tetragonal BaCdAsF (P4/nmm) / DFT (r2SCAN) / electron DOS effective mass: 0.37 m0 / electron effective density of states (Nc) at 300 K: 5.7e+18 cm^-3 / energy difference between the first and second conduction bands: 0.32 eV / m_h: 0.56 m0 / m_h* (DOS): 2.6 m0 / effective density of states at the valence band edge at 300 K: 1.1e+20 cm^-3
BaCaMgSbP (Cmc21) / r²SCAN+rVV10 / electron DOS effective mass: 0.51 m0 / electron effective density of states (Nc) at 300 K: 9.1e+18 cm^-3 / energy difference between the first and second conduction bands: 0.83 eV / m_h: 0.71 m0 / m_h* (DOS): 0.97 m0 / effective density of states at the valence band edge at 300 K: 2.4e+19 cm^-3
triclinic C15H16N2S (P-1) / r²SCAN+rVV10 / electron DOS effective mass: 2.0 m0 / electron effective density of states (Nc) at 300 K: 6.9e+19 cm^-3 / energy difference between the first and second conduction bands: 0.23 eV / m_h: 7.7 m0 / m_h* (DOS): 11 m0 / effective density of states at the valence band edge at 300 K: 8.8e+20 cm^-3
LaAmCl4 (C2/c) / r²SCAN+rVV10 / electron DOS effective mass: 3.3 m0 / electron effective density of states (Nc) at 300 K: 1.5e+20 cm^-3 / energy of the next same-spin conduction band above the lowest conduction band: 0.00 eV / m_h: 0.28 m0 / m_h* (DOS): 2.2 m0 / effective density of states at the valence band edge at 300 K: 8.2e+19 cm^-3
trigonal Cs2Sn(PO4)2 (P-3) / DFT (r2SCAN) / electron DOS effective mass: 0.59 m0 / electron effective density of states (Nc) at 300 K: 1.1e+19 cm^-3 / energy difference between the first and second conduction bands: 1.19 eV / m_h: 11 m0 / m_h* (DOS): 20 m0 / effective density of states at the valence band edge at 300 K: 2.2e+21 cm^-3
monoclinic C22H14Cl2O (Pc) / r²SCAN+rVV10 / electron DOS effective mass: 5.8 m0 / electron effective density of states (Nc) at 300 K: 3.5e+20 cm^-3 / energy difference between the first and second conduction bands: 0.00 eV / m_h: 2.3 m0 / m_h* (DOS): 5.1 m0 / effective density of states at the valence band edge at 300 K: 2.9e+20 cm^-3
trigonal LiBaTmCl6 (P-31c) / r²SCAN+rVV10 / electron DOS effective mass: 7.4 m0 / electron effective density of states (Nc) at 300 K: 5e+20 cm^-3 / energy difference between the first and second conduction bands: 0.00 eV / m_h: 8.2 m0 / m_h* (DOS): 17 m0 / effective density of states at the valence band edge at 300 K: 1.8e+21 cm^-3
orthorhombic BaNi(SeO3)2 (Pnma) / r²SCAN+U / electron DOS effective mass: 8.1 m0 / electron effective density of states (Nc) at 300 K: 5.8e+20 cm^-3 / energy of the next same-spin conduction band above the lowest conduction band: 0.00 eV / m_h: 3.6 m0 / m_h* (DOS): 4.4 m0 / effective density of states at the valence band edge at 300 K: 2.3e+20 cm^-3
orthorhombic CsGdCrS3 (Cmcm) / r²SCAN+rVV10 / electron DOS effective mass: 2.0 m0 / electron effective density of states (Nc) at 300 K: 7e+19 cm^-3 / energy of the next same-spin conduction band above the lowest conduction band: 0.04 eV / m_h: 3.3 m0 / m_h* (DOS): 5.4 m0 / effective density of states at the valence band edge at 300 K: 3.1e+20 cm^-3
tetragonal K4OsO4 (I4/m) / DFT (r2SCAN) / electron DOS effective mass: 21 m0 / electron effective density of states (Nc) at 300 K: 2.4e+21 cm^-3 / energy of the next same-spin conduction band above the lowest conduction band: 0.56 eV / m_h* (DOS): 35 m0 / effective density of states at the valence band edge at 300 K: 5.3e+21 cm^-3 / ΔE to next VB (same spin): 0.00 eV
CuGa5Te8 (C2) / r²SCAN+rVV10 / electron DOS effective mass: 0.30 m0 / electron effective density of states (Nc) at 300 K: 4.1e+18 cm^-3 / energy difference between the first and second conduction bands: 0.51 eV / m_h: 0.52 m0 / m_h* (DOS): 0.91 m0 / effective density of states at the valence band edge at 300 K: 2.2e+19 cm^-3
Ba2WO3F4 (Cc) / DFT (r2SCAN) / electron DOS effective mass: 5.7 m0 / electron effective density of states (Nc) at 300 K: 3.4e+20 cm^-3 / energy difference between the first and second conduction bands: 0.10 eV / m_h: 15 m0 / m_h* (DOS): 16 m0 / effective density of states at the valence band edge at 300 K: 1.6e+21 cm^-3
monoclinic Mg2FeNb2O8 (C2/c) / r²SCAN+U / electron DOS effective mass: 4.7 m0 / electron effective density of states (Nc) at 300 K: 2.5e+20 cm^-3 / energy of the next same-spin conduction band above the lowest conduction band: 0.00 eV / energy offset to the CBM of the other spin channel: 0.17 eV / m_h: 28 m0 / m_h* (DOS): 9.9 m0
monoclinic LiBaTaS4 (P2_1/m) / r²SCAN+rVV10 / electron DOS effective mass: 1.6 m0 / electron effective density of states (Nc) at 300 K: 5.1e+19 cm^-3 / energy difference between the first and second conduction bands: 0.27 eV / m_h: 1.4 m0 / m_h* (DOS): 2.2 m0 / effective density of states at the valence band edge at 300 K: 8.2e+19 cm^-3
triclinic Sr2La2MgTi3O12 (P1) / DFT (r2SCAN) / electron DOS effective mass: 2.3 m0 / electron effective density of states (Nc) at 300 K: 8.6e+19 cm^-3 / energy difference between the first and second conduction bands: 0.45 eV / m_h: 3.0 m0 / m_h* (DOS): 4.1 m0 / effective density of states at the valence band edge at 300 K: 2.1e+20 cm^-3
monoclinic Ca2HfTiO6 (P2_1/c) / DFT (r2SCAN) / electron DOS effective mass: 1.5 m0 / electron effective density of states (Nc) at 300 K: 4.5e+19 cm^-3 / energy difference between the first and second conduction bands: 0.02 eV / m_h: 2.0 m0 / m_h* (DOS): 2.8 m0 / effective density of states at the valence band edge at 300 K: 1.2e+20 cm^-3
triclinic C18H17F3N2 (P-1) / r²SCAN+rVV10 / electron DOS effective mass: 18 m0 / electron effective density of states (Nc) at 300 K: 1.9e+21 cm^-3 / energy difference between the first and second conduction bands: 0.00 eV / m_h: 20 m0 / m_h* (DOS): 8.6 m0 / effective density of states at the valence band edge at 300 K: 6.3e+20 cm^-3
monoclinic Cs2Li2PaSe4 (C2/m) / r²SCAN+rVV10 / electron DOS effective mass: 11 m0 / electron effective density of states (Nc) at 300 K: 8.6e+20 cm^-3 / energy of the next same-spin conduction band above the lowest conduction band: 0.07 eV / m_h* (DOS): 24 m0 / effective density of states at the valence band edge at 300 K: 3e+21 cm^-3 / ΔE to next VB (same spin): 1.52 eV
orthorhombic AgSbOS (Pbcm) / DFT (r2SCAN) / electron DOS effective mass: 1.1 m0 / electron effective density of states (Nc) at 300 K: 2.7e+19 cm^-3 / energy difference between the first and second conduction bands: 0.14 eV / m_h: 2.7 m0 / m_h* (DOS): 5.7 m0 / effective density of states at the valence band edge at 300 K: 3.4e+20 cm^-3
rhombohedral Ni2GaSbO6 (R3) / r²SCAN+U / electron DOS effective mass: 0.32 m0 / electron effective density of states (Nc) at 300 K: 4.5e+18 cm^-3 / energy of the next same-spin conduction band above the lowest conduction band: 2.08 eV / energy offset to the CBM of the other spin channel: 0.00 eV / m_h: 6.7 m0 / m_h* (DOS): 13 m0
RbCdRhBr6 (P312) / r²SCAN+rVV10 / electron DOS effective mass: 11 m0 / electron effective density of states (Nc) at 300 K: 9.1e+20 cm^-3 / energy difference between the first and second conduction bands: 0.04 eV / m_h: 7.4 m0 / m_h* (DOS): 9.9 m0 / effective density of states at the valence band edge at 300 K: 7.8e+20 cm^-3
tetragonal CaHg4F10 (I4/m) / DFT (r2SCAN) / electron DOS effective mass: 0.40 m0 / electron effective density of states (Nc) at 300 K: 6.3e+18 cm^-3 / energy difference between the first and second conduction bands: 3.24 eV / m_h: 9.8 m0 / m_h* (DOS): 13 m0 / effective density of states at the valence band edge at 300 K: 1.2e+21 cm^-3
trigonal KAgPtF6 (P-31c) / DFT (r2SCAN) / electron DOS effective mass: 3.0 m0 / electron effective density of states (Nc) at 300 K: 1.3e+20 cm^-3 / energy difference between the first and second conduction bands: 0.28 eV / m_h: 5.2 m0 / m_h* (DOS): 15 m0 / effective density of states at the valence band edge at 300 K: 1.4e+21 cm^-3
monoclinic Ba2UO2(PO4)2 (C2/m) / DFT (r2SCAN) / electron DOS effective mass: 44 m0 / electron effective density of states (Nc) at 300 K: 7.3e+21 cm^-3 / energy difference between the first and second conduction bands: 0.18 eV / m_h: 5.6 m0 / m_h* (DOS): 7.6 m0 / effective density of states at the valence band edge at 300 K: 5.3e+20 cm^-3
orthorhombic CsMnCl3·2H2O (Pcca) / r²SCAN+U / electron DOS effective mass: 0.45 m0 / electron effective density of states (Nc) at 300 K: 7.5e+18 cm^-3 / energy of the next same-spin conduction band above the lowest conduction band: 0.18 eV / m_h: 19 m0 / m_h* (DOS): 15 m0 / effective density of states at the valence band edge at 300 K: 1.5e+21 cm^-3
descloizite (PbZnVO4(OH)) / DFT (r2SCAN) / electron DOS effective mass: 7.6 m0 / electron effective density of states (Nc) at 300 K: 5.3e+20 cm^-3 / energy difference between the first and second conduction bands: 0.00 eV / m_h: 2.4 m0 / m_h* (DOS): 2.4 m0 / effective density of states at the valence band edge at 300 K: 9.2e+19 cm^-3
trigonal KScGeBr6 (P-31c) / r²SCAN+rVV10 / electron DOS effective mass: 29 m0 / electron effective density of states (Nc) at 300 K: 3.9e+21 cm^-3 / energy difference between the first and second conduction bands: 0.00 eV / m_h: 8.9 m0 / m_h* (DOS): 15 m0 / effective density of states at the valence band edge at 300 K: 1.5e+21 cm^-3
triclinic C3H11MnNO8P2 (P-1) / r²SCAN+U+rVV10 / electron DOS effective mass: 1.0 m0 / electron effective density of states (Nc) at 300 K: 2.7e+19 cm^-3 / energy of the next same-spin conduction band above the lowest conduction band: 0.44 eV / m_h* (DOS): 14 m0 / effective density of states at the valence band edge at 300 K: 1.3e+21 cm^-3 / ΔE to next VB (same spin): 0.06 eV
Tl2Ra2Cu2HgO8 (I4mm) / DFT (r2SCAN) / electron DOS effective mass: 1.8 m0 / electron effective density of states (Nc) at 300 K: 6.2e+19 cm^-3 / energy of the next same-spin conduction band above the lowest conduction band: 0.16 eV / m_h: 2.6 m0 / m_h* (DOS): 3.7 m0 / effective density of states at the valence band edge at 300 K: 1.8e+20 cm^-3
monoclinic NaRuO(AsO4) (C2/c) / DFT (r2SCAN) / electron DOS effective mass: 1.3 m0 / electron effective density of states (Nc) at 300 K: 3.7e+19 cm^-3 / energy of the next same-spin conduction band above the lowest conduction band: 0.06 eV / m_h: 7.0 m0 / m_h* (DOS): 11 m0 / effective density of states at the valence band edge at 300 K: 8.9e+20 cm^-3
rhombohedral La6CrO12 (R-3) / DFT (r2SCAN) / electron DOS effective mass: 18 m0 / electron effective density of states (Nc) at 300 K: 1.9e+21 cm^-3 / energy difference between the first and second conduction bands: 0.00 eV / m_h: 5.1 m0 / m_h* (DOS): 10 m0 / effective density of states at the valence band edge at 300 K: 8.1e+20 cm^-3
BaNbSbO6 (P-31c) / DFT (r2SCAN) / electron DOS effective mass: 2.3 m0 / electron effective density of states (Nc) at 300 K: 9e+19 cm^-3 / energy difference between the first and second conduction bands: 0.00 eV / m_h: 2.4 m0 / m_h* (DOS): 2.1 m0 / effective density of states at the valence band edge at 300 K: 7.7e+19 cm^-3